DFT results

## aragonite-type praseodymium borate (PrBO3)
r²SCAN results
heat capacity Cv at 50 K: 13.5 J/(mol K)
heat capacity Cv at 100 K: 38.0 J/(mol K)
heat capacity Cv at 200 K: 66.5 J/(mol K)
heat capacity Cv at 298 K: 82.5 J/(mol K)
heat capacity Cv at 600 K: 106.5 J/(mol K)
heat capacity Cv at 1000 K: 117.0 J/(mol K)

## tetragonal Sr₂BiNiO₆ in I4/m, No. 87
r2SCAN+U results
heat capacity Cv at 50 K: 40 J/(mol K)
heat capacity Cv at 100 K: 103 J/(mol K)
heat capacity Cv at 200 K: 176 J/(mol K)
heat capacity Cv at 298 K: 208 J/(mol K)
heat capacity Cv at 600 K: 237 J/(mol K)
heat capacity Cv at 1000 K: 245 J/(mol K)

## monoclinic FeSn₂(BO₃)₂ in C2/m, No. 12
r2SCAN+U+rVV10 results
heat capacity Cv at 50 K: 42 J/(mol K)
heat capacity Cv at 100 K: 90 J/(mol K)
heat capacity Cv at 200 K: 153 J/(mol K)
heat capacity Cv at 298 K: 188 J/(mol K)
heat capacity Cv at 600 K: 239 J/(mol K)
heat capacity Cv at 1000 K: 260 J/(mol K)

## Ba4BiAsO in I4mm
r2SCAN+rVV10 results
heat capacity Cv at 50 K: 100.8 J/(mol K)
heat capacity Cv at 100 K: 140.7 J/(mol K)
heat capacity Cv at 200 K: 163.1 J/(mol K)
heat capacity Cv at 298 K: 168.7 J/(mol K)
heat capacity Cv at 600 K: 172.9 J/(mol K)
heat capacity Cv at 1000 K: 174.3 J/(mol K)